DFT results

With BLYP, we obtain for Ag6 Co5 Ir1 (P3m1) (remark: another spin order may be lower) a total magnetic moment of 8.68 μB per formula unit.